{"compound": "ZrSmBa₂O₆", "space_group": "C2/m", "method": "MACE-MPA-0 (machine-learned potential)", "unit cell volume (20 atoms) [Å³]": 336.9}
{"compound": "AlHf₅C₂", "space_group": "P6̄m2", "method": "DFT-PBEsol", "unit cell volume (8 atoms) [Å³]": 134.8}